{"formula": "ScRu3Al2", "sg": "P-3m1", "xc": "r²SCAN", "cell volume V [Å³]": 171.1, "number of formula units Z": 2}
{"formula": "AlIn3As4", "sg": "P-43m", "xc": "r²SCAN", "cell volume V [Å³]": 215.4, "number of formula units Z": 1, "volume per atom [Å³]": 26.93}